[HSE] (001)-oriented NbTl2CsTe4 surface (I-42m), film thickness 9.0 Å: calculated electronic band gap = 2.48 eV
[HSE] CuBS0.219Se1.781 (I-42d), random alloy: calculated electronic band gap = 2.38 eV
[HSE] CuAl0.233Sc0.767O2 (R-3m), randomly mixed alloy: calculated electronic band gap = 3.54 eV
[HSEsol] FeBaF4 (Cmc2_1): calculated electronic band gap = 3.80 eV